Computed values

We ran rSCAN on the copper aluminum bismuth oxide Cu2AlBiO6 [R3] and found that its density of states within about 0.2 eV of the Fermi level is 0.547 states/eV per atom, its spin polarisation near the Fermi level is -97.53 % and its largest spin moment on one atom is 0.678 μB.
When Mo2SiGe3 [Cm] is calculated with HSE06 (remark: doubtful: the average over energy may be far from the value at the Fermi level itself, and can even change the other way), the density of states within about 0.2 eV of the Fermi level is 0.061 states/eV per atom.
We ran HSE12+SOC on In4NSb3 [Amm2] and found that its density of states within about 0.2 eV of the Fermi level is 0.158 states/eV per atom.
When the (110) facet of silver tin antimonide AgSn4Sb5 [I4/mmm] (12.0-Å-thick slab) is calculated with PBEsol (remark: doubtful), the density of states within about 0.2 eV of the Fermi level is 0.457 states/eV per atom.